{"compound": "cubic Ti2LaCaO6", "space_group": "Fm-3m", "method": "MACE-MPA-0 (machine-learned potential)", "unit-cell volume [Å³]": 483.8, "number of formula units Z": 4}
{"compound": "antiperovskite SnSr3O", "method": "LDA", "unit cell volume [Å³]": 127.6, "number of atoms in the cell": 5, "volume per atom [Å³]": 25.52}